According to PET-OMAD-S (machine-learned potential), SnSbAs2 (space group Cm) has a volume of the unit cell of 194.1 Å³, a number of atoms in the cell of 8 and a volume per atom of 24.27 Å³.

At the GGA-PBEsol level, Sr2PtSn6 (space group P-3m1) shows a unit cell volume (9 atoms) of 235.2 Å³.

According to r²SCAN, cubic Laves phase HfNi2 has a conventional cell volume (24 atoms) of 323.4 Å³.

According to GGA-PBE, Ba2AgAuSb2 (space group P-6m2) has a conventional cell volume of 192.1 Å³ and a number of atoms in the cell of 6.

According to r2SCAN+rVV10, La29As24Te4Se3 (space group C2/m) has a cell volume of 3720 Å³ and a number of formula units Z of 2.

According to PBE0, Ca2CuO3 (space group Immm) has a unit cell volume of 149.8 Å³, a number of atoms in the cell of 12 and a volume per atom of 12.48 Å³.

At the SCAN level, Ti3NiSi8 (space group Pm-3m) shows a unit-cell volume (12 atoms) of 196.5 Å³.

At the GGA-PBEsol level, AuO2 (space group Fm-3m) shows a cell volume (Z = 4) of 134.1 Å³.